DFT results

hexagonal LaCoTeO6 (P6322), temperature: 300 by r2SCAN => lattice thermal conductivity in its best direction at 300 K by the Boltzmann equation in r2SCAN 13.15 W/(m K), mean lattice thermal conductivity with one isotope of each element at 300 K by the Boltzmann equation in r2SCAN 12.32 W/(m K), share of the heat-carrying phonons' scattering that is by four-phonon collisions at 300 K by the Boltzmann equation in r2SCAN 3.0 %, free path beyond which half of the heat is carried at 300 K by the Boltzmann equation in r2SCAN 55.3 nm, lattice thermal conductivity along a at 300 K by the Boltzmann equation in r2SCAN 13.15 W/(m K), lattice thermal conductivity along b at 300 K by the Boltzmann equation in r2SCAN 13.15 W/(m K)
trigonal Be7SnTe8 (P3m1), temperature: 300 by r2SCAN+rVV10 => lattice thermal conductivity in its best direction at 300 K by the Boltzmann equation in r2SCAN 15.97 W/(m K), mean lattice thermal conductivity with one isotope of each element at 300 K by the Boltzmann equation in r2SCAN 13.94 W/(m K), share of the heat-carrying phonons' scattering that is by four-phonon collisions at 300 K by the Boltzmann equation in r2SCAN 10.0 %, free path beyond which half of the heat is carried at 300 K by the Boltzmann equation in r2SCAN 49.4 nm, lattice thermal conductivity along a at 300 K by the Boltzmann equation in r2SCAN 15.97 W/(m K), lattice thermal conductivity along b at 300 K by the Boltzmann equation in r2SCAN 15.97 W/(m K)